Computed values

r2SCAN run on ZrPt2Au in #119 finished: electronic density of states at the Fermi level N(E_F) = 0.27 per eV per atom
r2SCAN+rVV10 run on Ca3MgN2 in #12 finished: electronic density of states at the Fermi level N(E_F) = 0.25 per eV per atom
r2SCAN run on Sc4Co7Ge6 in #229 finished: electronic density of states at the Fermi level N(E_F) = 0.30 per eV per atom
r2SCAN run on Ca2Y3Pt2 in #12 finished: electronic density of states at the Fermi level N(E_F) = 0.58 per eV per atom
r2SCAN run on NdPd3S4 in #223 finished: electronic density of states at the Fermi level N(E_F) = 0.43 per eV per atom
r2SCAN run on Co2Sn13 in #2 finished: electronic density of states at the Fermi level N(E_F) = 0.35 per eV per atom
r2SCAN run on Y5Sc5Sn6 in #38 finished: electronic density of states at the Fermi level N(E_F) = 0.51 per eV per atom
r2SCAN run on Sr3YMg4 in P4/mmm finished: electronic density of states at the Fermi level N(E_F) = 0.83 per eV per atom
r2SCAN+rVV10 run on Sr2CaInN in P4/mmm finished: electronic density of states at the Fermi level N(E_F) = 0.46 per eV per atom
r2SCAN run on TiV5C3 in #12 finished: electronic density of states at the Fermi level N(E_F) = 0.56 per eV per atom
r2SCAN run on VNi14Ge in #123 finished: electronic density of states at the Fermi level N(E_F) = 1.18 per eV per atom
r2SCAN run on ZrFePt2 in #123 finished: electronic density of states at the Fermi level N(E_F) = 0.37 per eV per atom
r2SCAN run on DyCrB4 in #55 finished: electronic density of states at the Fermi level N(E_F) = 0.040 per eV per atom
r2SCAN run on La12Ni6Bi in Im-3 finished: electronic density of states at the Fermi level N(E_F) = 1.21 per eV per atom
r2SCAN run on MnRh5Ga4 in #123 finished: electronic density of states at the Fermi level N(E_F) = 0.19 per eV per atom
r2SCAN run on CeScSi-type GdTiGe finished: electronic density of states at the Fermi level N(E_F) = 0.32 per eV per atom